tetragonal Rb2NaCu2F7 (I4/mmm) by r²SCAN -> volume per atom 14.6 Å³ per atom